Simulation summary

Task: estimate the DFT (r2SCAN) result for LiEuO2 (#62).
Answer: rms atomic displacement of lithium per Cartesian direction at 298 K 0.129 Å, rms atomic displacement of europium per Cartesian direction at 298 K 0.075 Å and rms atomic displacement of oxygen per Cartesian direction at 298 K 0.091 Å